Computed values

At the the learned potential PET-MAD (on structures that it relaxed and DFT didn't) level, PaOF₃ (space group No. 167) (ion: F, by: vacancy) shows a fluorine vacancy migration energy E_m (machine-learning interatomic potential) of 0.02 eV and a ML-potential V_F diffusion barrier E_mig for transport in all three directions of 0.02 eV.